First-principles data

Ba3BiO6 (R-3, no. 148)
functional: r²SCAN
total spin moment: 1.0 μB/formula unit

RhCo (R-3m, no. 166)
functional: GGA-PBEsol
remark: another spin order may be lower
total spin moment: 2.30 μB/formula unit

FeRh2Cd (P4/mmm)
functional: r²SCAN
total spin moment: 4.61 μB/formula unit

Cs5GdO4 (R3, no. 146)
functional: GGA-PBE
total spin moment: 7.0 μB/formula unit

C7H3NO6U (P2_1/c, no. 14)
functional: r2SCAN+rVV10
total spin moment: 0.00 μB/formula unit

CaBeC (P2_1/c, no. 14)
functional: r2SCAN+rVV10
total spin moment: 0.00 μB/formula unit

Li2Cu2O3 (C2/m, no. 12)
functional: r²SCAN
total spin moment: 0.00 μB/formula unit

PaCoSi (Pnma)
functional: r²SCAN
total spin moment: 0.00 μB/formula unit